Calculated properties

Formula & Symmetry & Functional & Remark & Net moment per formula unit [μB] \\
\hline
tetragonal HgCdS2 & I-42d & r²SCAN+rVV10 & - & 0.00 \\
tetragonal Li5Sn2Bi & I4/mmm & r²SCAN+rVV10 & - & 0.00 \\
tetragonal Co2FeNi3 & P4/mmm & PBEsol+SOC & another spin order may be lower & 7.75 \\
CeRu4Sb12 & Im-3 & DFT (PBEsol) & - & 0.00 \\